First-principles data

We ran PET-OMAD-S (machine-learned potential) on tetragonal GeS2 in I-42d and found that its cell volume is 281.3 Å³ and its number of atoms in the cell is 12.

When CsKCoF5 in Cmcm is calculated with PBE+U, the cell volume (32 atoms) is 636.8 Å³ and the volume per atom is 19.90 Å³.

When Cs2AgCuBr3Cl3 in Fmm2 is calculated with r2SCAN, the cell volume is 1192 Å³ and the number of atoms in the cell is 40.

We ran r2SCAN on Pt₃Lu₄ in P4/mmm, No. 123 and found that its cell volume is 155.0 Å³ and its number of formula units Z is 1.

We ran PBEsol on CdPbSe₂ in P3m1, No. 156 and found that its cell volume is 130.4 Å³ and its number of atoms in the cell is 4.

We ran r2SCAN+rVV10 on Ta2RuNiSn2 in I-42d and found that its cell volume (24 atoms) is 443.2 Å³.

We ran r2SCAN+rVV10 on La₆SbS₄ in Cmcm, No. 63 and found that its cell volume (Z = 4) is 1229 Å³.

When Fe3Co5 in R-3m is calculated with r2SCAN, the cell volume (hexagonal axes) is 271.0 Å³, the number of formula units Z is 3 and the volume per atom is 11.29 Å³.

We ran r2SCAN+D3(BJ)-ATM on OsSrBaH₆ in F4̄3m, No. 216 and found that its cell volume is 478.0 Å³ and its number of atoms in the cell is 36.

When MgZn2-type Re₂Zr is calculated with PET-MAD-S 1.6 (machine-learned potential), the cell volume is 210.1 Å³ and the number of formula units Z is 4.

When Sr2Bi3 in Pnna is calculated with r2SCAN, the cell volume (20 atoms) is 714.9 Å³.

We ran PBEsol+D3(BJ) on CdIn2Se4 in P-42m and found that its cell volume (Z = 1) is 187.0 Å³.

We ran r2SCAN+rVV10 on CdBaSbH in P4/nmm, No. 129 and found that its cell volume (8 atoms) is 199.9 Å³.

When CdRb₂FCl₃ in Immm, No. 71 is calculated with SevenNet-l3i5 (machine-learned potential), the cell volume is 407.9 Å³ and the number of formula units Z is 2.

We ran MACE-MPA-0 (machine-learned potential) on WCoGe2Si2 in P4/mmm and found that its cell volume (6 atoms) is 81.50 Å³.

When Ge₂Sb₂Se₅ in P3̄m1, No. 164 is calculated with rev-vdW-DF2, the cell volume (9 atoms) is 226.3 Å³ and the volume per atom is 25.15 Å³.